When Sc4TaN5 (No. 71) is calculated with r²SCAN (remark: metallic, and in good metals electrons carry most of the heat), the Wiedemann–Franz electronic thermal conductivity at 300 K is 16 W/m·K, the B/G ratio is 1.32, the v_l is 8.68 km s⁻¹, the speed of sound (transverse waves) is 5.33 km s⁻¹, the average speed of sound is 5.88 km s⁻¹, the T_D is 786 K and the minimum lattice thermal conductivity κ_min is 2.2 W/m·K.

When Ti3TaN (No. 221) is calculated with r²SCAN (remark: metallic, and in good metals electrons carry most of the heat), the electronic thermal conductivity at 300 K from the Wiedemann–Franz law (PBEsol) is 42 W/m·K, the B/G ratio is 1.95, the v_l is 6.37 km s⁻¹, the speed of sound (transverse waves) is 3.52 km s⁻¹, the average speed of sound is 3.92 km s⁻¹, the T_D is 479 K and the minimum lattice thermal conductivity κ_min is 1.3 W/m·K.

When Hf2GaSi (P21/m) is calculated with r²SCAN (remark: metallic, and in good metals electrons carry most of the heat), the Wiedemann–Franz electronic thermal conductivity at 300 K is 37 W/m·K, the B/G ratio is 1.60, the v_l is 4.99 km s⁻¹, the speed of sound (transverse waves) is 2.91 km s⁻¹, the average speed of sound is 3.23 km s⁻¹, the T_D is 369 K and the minimum lattice thermal conductivity κ_min is 0.89 W/m·K.

When Ba2Sb (No. 139) is calculated with r2SCAN+rVV10 (remark: metallic, and in good metals electrons carry most of the heat), the κ_e at 300 K (Wiedemann–Franz, r2SCAN) is 6.6 W/m·K, the B/G ratio is 1.59, the v_l is 3.08 km s⁻¹, the speed of sound (transverse waves) is 1.80 km s⁻¹, the average speed of sound is 2.00 km s⁻¹, the T_D is 170 K and the minimum lattice thermal conductivity κ_min is 0.30 W/m·K.

When NdPdAs (No. 194) is calculated with r²SCAN (remark: metallic, and in good metals electrons carry most of the heat), the Wiedemann–Franz electronic thermal conductivity at 300 K is 8.2 W/m·K, the B/G ratio is 2.40, the v_l is 4.41 km s⁻¹, the speed of sound (transverse waves) is 2.28 km s⁻¹, the average speed of sound is 2.56 km s⁻¹, the T_D is 274 K and the minimum lattice thermal conductivity κ_min is 0.65 W/m·K.

When PtAuIn2 (No. 164) is calculated with r²SCAN (remark: metallic, and in good metals electrons carry most of the heat), the Wiedemann–Franz electronic thermal conductivity at 300 K is 94 W/m·K, the B/G ratio is 4.56, the v_l is 3.33 km s⁻¹, the speed of sound (transverse waves) is 1.37 km s⁻¹, the average speed of sound is 1.55 km s⁻¹, the T_D is 167 K and the minimum lattice thermal conductivity κ_min is 0.44 W/m·K.

We ran r²SCAN on IrPdCuGa (No. 216) (remark: metallic, and in good metals electrons carry most of the heat) and found that its Wiedemann–Franz electronic thermal conductivity at 300 K is 150 W/m·K, its B/G ratio is 3.04, its v_l is 4.82 km s⁻¹, its speed of sound (transverse waves) is 2.31 km s⁻¹, its average speed of sound is 2.59 km s⁻¹, its T_D is 325 K and its minimum lattice thermal conductivity κ_min is 0.93 W/m·K.

When Ti2Ge3Si (Pmma) is calculated with r²SCAN (remark: metallic, and in good metals electrons carry most of the heat), the Wiedemann–Franz electronic thermal conductivity at 300 K is 31 W/m·K, the B/G ratio is 1.38, the v_l is 6.25 km s⁻¹, the speed of sound (transverse waves) is 3.80 km s⁻¹, the average speed of sound is 4.20 km s⁻¹, the T_D is 500 K and the minimum lattice thermal conductivity κ_min is 1.2 W/m·K.

When Y2PdPt3Al2 (No. 156) is calculated with r²SCAN (remark: metallic, and in good metals electrons carry most of the heat), the Wiedemann–Franz electronic thermal conductivity at 300 K is 38 W/m·K, the B/G ratio is 2.76, the v_l is 4.33 km s⁻¹, the speed of sound (transverse waves) is 2.14 km s⁻¹, the average speed of sound is 2.40 km s⁻¹, the T_D is 270 K and the minimum lattice thermal conductivity κ_min is 0.68 W/m·K.

When CrAs (No. 194) is calculated with r²SCAN (remark: metallic, and in good metals electrons carry most of the heat), the electronic thermal conductivity at 300 K from the Wiedemann–Franz law (PBEsol) is 13 W/m·K, the B/G ratio is 1.53, the v_l is 5.53 km s⁻¹, the speed of sound (transverse waves) is 3.27 km s⁻¹, the average speed of sound is 3.63 km s⁻¹, the T_D is 422 K and the minimum lattice thermal conductivity κ_min is 1.0 W/m·K.

We ran r²SCAN on TiNbCu4 (No. 71) (remark: metallic, and in good metals electrons carry most of the heat) and found that its Wiedemann–Franz electronic thermal conductivity at 300 K is 35 W/m·K, its B/G ratio is 2.19, its v_l is 5.68 km s⁻¹, its speed of sound (transverse waves) is 3.02 km s⁻¹, its average speed of sound is 3.38 km s⁻¹, its T_D is 425 K and its minimum lattice thermal conductivity κ_min is 1.2 W/m·K.

We ran r2SCAN+rVV10 on La3SeS2 (No. 164) (remark: metallic, and in good metals electrons carry most of the heat) and found that its κ_e at 300 K (Wiedemann–Franz, r2SCAN) is 29 W/m·K, its B/G ratio is 2.09, its v_l is 4.80 km s⁻¹, its speed of sound (transverse waves) is 2.59 km s⁻¹, its average speed of sound is 2.89 km s⁻¹, its T_D is 290 K and its minimum lattice thermal conductivity κ_min is 0.63 W/m·K.

When Fe2NiPt3 (No. 65) is calculated with r²SCAN (remark: metallic, and in good metals electrons carry most of the heat), the electronic thermal conductivity at 300 K from the Wiedemann–Franz law (PBEsol) is 150 W/m·K, the B/G ratio is 2.61, the v_l is 4.69 km s⁻¹, the speed of sound (transverse waves) is 2.36 km s⁻¹, the average speed of sound is 2.65 km s⁻¹, the T_D is 330 K and the minimum lattice thermal conductivity κ_min is 0.92 W/m·K.

We ran r²SCAN on HfZr2Al (P4/mmm) (remark: metallic, and in good metals electrons carry most of the heat) and found that its Wiedemann–Franz electronic thermal conductivity at 300 K is 20 W/m·K, its B/G ratio is 1.70, its v_l is 4.92 km s⁻¹, its speed of sound (transverse waves) is 2.82 km s⁻¹, its average speed of sound is 3.14 km s⁻¹, its T_D is 340 K and its minimum lattice thermal conductivity κ_min is 0.78 W/m·K.

We ran r²SCAN on MnNi6Zn (P4/mmm) (remark: metallic, and in good metals electrons carry most of the heat) and found that its electronic thermal conductivity at 300 K from the Wiedemann–Franz law (PBEsol) is 110 W/m·K, its B/G ratio is 2.13, its v_l is 5.93 km s⁻¹, its speed of sound (transverse waves) is 3.19 km s⁻¹, its average speed of sound is 3.56 km s⁻¹, its T_D is 475 K and its minimum lattice thermal conductivity κ_min is 1.4 W/m·K.

When CaZn5 (No. 191) is calculated with r²SCAN (remark: metallic, and in good metals electrons carry most of the heat), the Wiedemann–Franz electronic thermal conductivity at 300 K is 60 W/m·K, the B/G ratio is 1.54, the v_l is 4.78 km s⁻¹, the speed of sound (transverse waves) is 2.82 km s⁻¹, the average speed of sound is 3.12 km s⁻¹, the T_D is 362 K and the minimum lattice thermal conductivity κ_min is 0.88 W/m·K.